Ba2PtAu3Sb4 in P-4m2 | r2SCAN+rVV10 | unit cell volume: 258.0 Å³ | number of atoms in the cell: 10
Sn4S5 in I4/m | HSE06+D3 | unit cell volume (18 atoms): 416.7 Å³ | volume per atom: 23.15 Å³
SiSn in P6_3mc | MACE-MPA-0 (machine-learned potential) | unit cell volume: 437.0 Å³ | number of formula units Z: 8 | volume per atom: 27.31 Å³
TaNb2N3 in P6_3/mmc | MACE-MPA-0 (machine-learned potential) | unit cell volume: 130.2 Å³ | number of atoms in the cell: 12 | volume per atom: 10.85 Å³
WMoS3Se in Pmn2_1 | r2SCAN+D3(BJ) | unit cell volume: 223.1 Å³ | number of formula units Z: 2
Ru in Fm-3m | DFT (PBE) | unit cell volume: 55.27 Å³ | number of atoms in the cell: 4 | volume per atom: 13.82 Å³
wurtzite CdSe in P6_3mc | r2SCAN+rVV10 | unit cell volume: 113.6 Å³ | number of atoms in the cell: 4
InGaSSe in P3m1 | PET-OMAD-S+D3(BJ) (machine-learned potential) | unit cell volume: 93.41 Å³ | number of atoms in the cell: 4 | volume per atom: 23.35 Å³
Ti4Cu3 in I4/mmm | PET-OMAD-S (machine-learned potential) | unit cell volume: 200.0 Å³ | number of atoms in the cell: 14 | volume per atom: 14.28 Å³
V6CuAu in Pm-3 | MACE-MPA-0 (machine-learned potential) | unit cell volume: 110.8 Å³ | number of formula units Z: 1
HfPtPdCu in I-4m2 | rMS-RPBEl | unit cell volume (Z = 2): 121.7 Å³
Bi2S3 in R-3c | DFT (r2SCAN) | unit cell volume (hexagonal axes): 835.2 Å³ | number of atoms in the cell: 30